{"compound": "diiron boride", "space_group": "I4/mcm, tetragonal", "method": "PBEsol", "unit cell volume (Z = 4) [Å³]": 103.2}
{"compound": "Ba₃Mg₄Zn₂Sb₆", "space_group": "P31m, trigonal", "method": "r²SCAN", "unit cell volume (Z = 1) [Å³]": 470.8}
{"compound": "Pb3CdTe4", "space_group": "P-43m", "method": "LDA", "unit cell volume (Z = 1) [Å³]": 341.5}
{"compound": "hafnium tetrachloride", "space_group": "P2/c, monoclinic", "method": "PET-OMat-S+D3(BJ) (machine-learned potential)", "unit cell volume (Z = 2) [Å³]": 274.0}
{"compound": "CaNi₂PtO₆", "space_group": "C2, monoclinic", "method": "r²SCAN", "unit cell volume (Z = 2) [Å³]": 244.0, "volume per atom [Å³]": 12.20}
{"compound": "Li₇NbO₆", "space_group": "R3, rhombohedral", "method": "PET-OMAD-S (machine-learned potential)", "unit cell volume (hexagonal axes, 42 atoms) [Å³]": 384.4}
{"compound": "GePb₂C₂Sn", "space_group": "I4̄m2, tetragonal", "method": "AM05", "unit cell volume (12 atoms) [Å³]": 263.5}
{"compound": "SrNb₂Ir₂", "space_group": "I4/mmm, tetragonal", "method": "AM05", "unit cell volume [Å³]": 207.8, "number of formula units Z": 2, "volume per atom [Å³]": 20.78}
{"compound": "La₂AlInO₂", "space_group": "P4mm, tetragonal", "method": "MACE-MPA-0 (machine-learned potential)", "unit cell volume [Å³]": 137.6, "number of formula units Z": 1, "volume per atom [Å³]": 22.94}
{"compound": "Fr₂AsOF₅", "space_group": "I4mm, tetragonal", "method": "PET-MAD-S 1.6 (machine-learned potential)", "unit cell volume [Å³]": 379.8, "number of atoms in the cell": 18}
{"compound": "Al3GaP4", "space_group": "P-43m", "method": "PET-OMat-S (machine-learned potential)", "unit cell volume (8 atoms) [Å³]": 167.0}
{"compound": "stannite-type Cu₂ZnGeTe₄", "method": "r²SCAN", "unit cell volume [Å³]": 435.1, "number of atoms in the cell": 16, "volume per atom [Å³]": 27.20}
{"compound": "FeRuCo₁₆", "space_group": "C2/m, monoclinic", "method": "MACE-MPA-0 (machine-learned potential)", "unit cell volume (Z = 2) [Å³]": 402.8}
{"compound": "SiSH₂", "space_group": "Cm, monoclinic", "method": "rVV10", "unit cell volume [Å³]": 140.4, "number of atoms in the cell": 8}
{"compound": "BaCa₃Se₄", "space_group": "Cmmm, orthorhombic", "method": "SevenNet-l3i5+D3(BJ) (machine-learned potential)", "unit cell volume (16 atoms) [Å³]": 449.8}
{"compound": "Mg3MoB8", "space_group": "P6/mmm", "method": "r²SCAN", "unit cell volume [Å³]": 111.2, "number of atoms in the cell": 12, "volume per atom [Å³]": 9.270}
{"compound": "4H-BaMnO3", "space_group": "P63/mmc", "method": "r²SCAN", "unit cell volume (20 atoms) [Å³]": 253.0, "volume per atom [Å³]": 12.65}
{"compound": "Lu2Ni2O7", "space_group": "Fd-3m", "method": "r2SCAN+U", "unit cell volume [Å³]": 910.8, "number of formula units Z": 8, "volume per atom [Å³]": 10.35}
{"compound": "VOs₂Al", "space_group": "Fm3̄m, cubic", "method": "r2SCAN+rVV10", "unit cell volume [Å³]": 215.1, "number of formula units Z": 4}
{"compound": "Y₃HfN₄", "space_group": "Cmmm, orthorhombic", "method": "r²SCAN", "unit cell volume [Å³]": 218.6, "number of atoms in the cell": 16}
{"compound": "ThCr2Si2-type BaPd₂As₂", "method": "r²SCAN", "unit cell volume (10 atoms) [Å³]": 212.8}
{"compound": "cubic rubidium magnesium chloride", "method": "PET-OMAD-S (machine-learned potential)", "unit cell volume (Z = 1) [Å³]": 122.9}
{"compound": "C15 Laves phase CeIr₂", "method": "optB86b-vdW", "unit cell volume [Å³]": 435.6, "number of atoms in the cell": 24, "volume per atom [Å³]": 18.15}
{"compound": "WSTe", "space_group": "R3m, rhombohedral", "method": "rev-vdW-DF2", "unit cell volume (hexagonal axes) [Å³]": 194.5, "number of formula units Z": 3}
{"compound": "Ga7AlP3As5", "space_group": "Cm", "method": "WC", "unit cell volume [Å³]": 709.8, "number of atoms in the cell": 32, "volume per atom [Å³]": 22.18}
{"compound": "Ca₂Pb₂SbPAs₂", "space_group": "P1, triclinic", "method": "PBEsol", "unit cell volume (16 atoms) [Å³]": 480.6}
{"compound": "InCrO₃", "space_group": "Pnma, orthorhombic", "method": "PBEsol", "remark": "not the ground state", "unit cell volume (20 atoms) [Å³]": 208.3, "volume per atom [Å³]": 10.41}
{"compound": "Ga₃NSb₂", "space_group": "Imm2, orthorhombic", "method": "PBE", "unit cell volume (12 atoms) [Å³]": 270.7}
{"compound": "Ni₂In₃", "space_group": "P3̄m1, trigonal", "method": "PBEsol", "unit cell volume (Z = 1) [Å³]": 86.21}
{"compound": "MnVS4", "space_group": "C2/m", "method": "r2SCAN+rVV10", "unit cell volume (Z = 2) [Å³]": 214.4}
{"compound": "SnPtS2Se2", "space_group": "Pm", "method": "r2SCAN+rVV10", "unit cell volume [Å³]": 134.0, "number of formula units Z": 1}
{"compound": "Sc₆IrAg₅", "space_group": "Cmmm, orthorhombic", "method": "r²SCAN", "unit cell volume [Å³]": 463.4, "number of formula units Z": 2}